Computed values

crystal & space group & theory & least direct gap by evGW0 [eV] \\
\hline
BeBON & R3m, #160 & evGW0 from r2SCAN & 8.92 \\